Simulation summary

Compound & Space group & Case & Theory & Remark & Result & measured \\
\hline
orthorhombic CdHgSTe & Pmm2 & +0.8% isotropic strain within the (001) plane & r2SCAN+rVV10 & doubtful: the gap is so narrow that the bands may be crossed or inverted & computed smallest direct gap 0.110 eV & - \\
MgMnP2O7 & P21/c & - & r2SCAN+U & - & elastic constant (C11) 224 GPa; elastic constant (C12) 92.8 GPa; elastic constant (C13) 73.8 GPa; elastic constant (C22) 203 GPa; elastic constant (C23) 76.5 GPa; elastic constant (C33) 164 GPa & - \\
tetragonal BaPt$_2$Zn$_2$ & I4/mmm & sheared by +3.38% between the [100] and [001] axes & DFT-r2SCAN & - & mean distance to the nearest neighbour 2.722 Å; shortest distance from Pt to its first shell of neighbours 2.568 Å; longest distance from Pt to its first shell of neighbours 2.721 Å & - \\
L-Mg$_2$NF & - & 600 K & DFT-r2SCAN & - & cubic forces at classical thermal displacements percent of harmonic 20; four phonon percent of heat carrying phonons scattering 24; tunnelling percent of conductivity 11 & - \\
PtTe2 & P63mc & - & r2SCAN+rVV10 & - & permittivity at 633 nm (ε1) 4.8; permittivity at 633 nm (ε2) 23 & - \\
chalcopyrite copper indium diselenide & I$\bar{4}$2d & - & SevenNet-0 (machine-learned potential) & - & formation energy -0.44 eV per atom & formation enthalpy -200 kJ/mol \\
tetragonal Zr$_2$Cu$_2$GeSiAs$_2$ & P$\bar{4}$m2 & - & PET-MAD-S 1.6 (machine-learned potential) & - & formation energy -0.67 eV per atom & - \\
tetragonal MgHgZn$_2$Se$_4$ & I$\bar{4}$2m & - & r2SCAN + SOC & - & undoped carriers of each sign (900 K) 5.1e+15 per cm³ & - \\
(0001) rhombohedral La$_2$ZnSnO$_6$ surface & R$\bar{3}$ & top layer half a layer of Zn, then LaO$_3$, from the bulk band edges & DFT-r2SCAN & - & surface ionization energy 5.11 eV & - \\
tetragonal IrTaO$_4$ & I4$_1$md & - & SevenNet-0 (machine-learned potential) & - & volume 11.7 Å³ per atom & - \\
rhombohedral Sr$_2$Ag$_{12}$Al$_5$ & R$\bar{3}$m & - & DFT-r2SCAN & - & plasma frequency 4.05 eV; rms Fermi velocity 6.81 ×10⁵ m/s; resistivity times mean free path 21.9 ×10⁻¹⁶ Ω m²; lowest plasma frequency 3.92 eV; highest plasma frequency 4.30 eV; resistivity times mean free path along best axis 20.4 ×10⁻¹⁶ Ω m² & - \\
monoclinic Pd$_2$Ag$_2$Ga$_7$ & C2/m & - & DFT-r2SCAN & - & states at the Fermi level per eV per atom of its element (Pd 4d) 0.20; states at the Fermi level per eV per atom of its element (Ag 4d) 0.056; states at the Fermi level per eV per atom of its element (Ga 4s) 0.11; states at the Fermi level per eV per atom of its element (Ga 4p) 0.21 & - \\
orthorhombic Fr$_2$Pt$_3$Te$_4$ & Fmmm & - & r2SCAN + SOC & - & valence spin splitting 0.00 meV; valence spin splitting coefficient α 0.00 eV Å; conduction spin splitting 0.00 meV; conduction spin splitting coefficient α 0.00 eV Å & - \\
hexagonal BaPd$_2$Al & P6$_3$/mmc & - & DFT-r2SCAN & - & volume 23.8 Å³ per atom & - \\
tetragonal Ca$_7$Bi$_3$N$_2$ & I4/mmm & - & r2SCAN+rVV10 & - & electrons per atom (filled shells, Bi 6s) 1.8; band centre from the Fermi level (filled shells, Bi 6s) -9.79 eV; electrons per atom (filled shells, Bi 6p) 4.8; band centre from the Fermi level (filled shells, Bi 6p) -1.18 eV; electrons per atom (filled shells, N 2p) 4.9; band centre from the Fermi level (filled shells, N 2p) -1.26 eV & - \\
triclinic CuCo$_2$(AsO$_4$)$_2$ & P$\bar{1}$ & - & r2SCAN+U & - & rms displacement along one axis at 298 K (Cu) 0.086 Å; rms displacement along one axis at 298 K (Co) 0.087 Å; rms displacement along one axis at 298 K (As) 0.075 Å; rms displacement along one axis at 298 K (O) 0.097 Å & - \\
(1 $\bar{1}$ 0) triclinic Cu$_2$ZnSnSe$_3$S surface & P1 & top layer ZnSe, then CuSe & DFT-r2SCAN & - & work function 5.52 eV & - \\
Ni3PdPt & C2/m & - & DFT-r2SCAN & - & states at the Fermi level per eV per atom of its element (Ni 3d) 1.01; states at the Fermi level per eV per atom of its element (Pd 4d) 0.55; states at the Fermi level per eV per atom of its element (Pt 5d) 0.53 & - \\
trigonal LiAlVF$_6$ & P$\bar{3}$1c & - & r2SCAN+U & - & mean spins with what they induce (V) 3 μB & - \\
Li3BiMnO6 & C2 & - & r2SCAN+U & - & largest spin moment within a sphere 2.63 μB & - \\
Hf2ZrPt4Sb4 & I-42m & Hf vacancy & DFT-HSE06 & further charges may be stable & transition level above valence band (-2/-3) 0.66 eV; transition level below conduction band (-2/-3) 0.81 eV; transition level above valence band (-3/-4) 0.81 eV; transition level below conduction band (-3/-4) 0.65 eV & - \\
Ba2YScS5 & Cmc21 & - & r2SCAN+rVV10 & - & isochoric specific heat at 298 K 0.366 J/(g K) & - \\
tetragonal Tl$_2$NiBr$_5$ & I4mm & - & r2SCAN+U+rVV10 & - & energy above hull 136 meV/atom; density 5.80 g/cm³; formation energy with spin-orbit coupling -0.585 eV/atom & - \\
tetragonal Y$_5$Ni$_2$Ge & I4/mcm & - & DFT-r2SCAN & - & states at the Fermi level per eV per atom of its element (Y 4d) 0.97; states at the Fermi level per eV per atom of its element (Ni 3d) 0.34; states at the Fermi level per eV per atom of its element (Ge 4s) 0.020; states at the Fermi level per eV per atom of its element (Ge 4p) 0.25 & - \\